Calculated properties

We ran PBEsol+D3 on Ge₃P₄ (#215) and found that its volume of the conventional unit cell is 136.2 Å³ and its number of atoms in the cell is 7.